With DFT (r2SCAN), we obtain for trigonal holmium trihydride an imaginary part of the interband dielectric function at 3 eV of 7.7 and an imaginary part of the interband dielectric function at 5 eV of 6.4.
With DFT (r2SCAN), we obtain for Ni₂Cu₃Zn₃ (P6̄2m) an imaginary part of the interband dielectric function at 0.5 eV of 78, an imaginary part of the interband dielectric function at 0.75 eV of 38, an imaginary part of the interband dielectric function at 1 eV of 26, an imaginary part of the interband dielectric function at 1.25 eV of 23, an imaginary part of the interband dielectric function at 1.5 eV of 16 and an imaginary part of the interband dielectric function at 2 eV of 13.